r2SCAN predicts that NbRhPdAu [I-4m2] has an avg. Im ε<sub>inter</sub> for λ from 800 to 2500 nm of 23.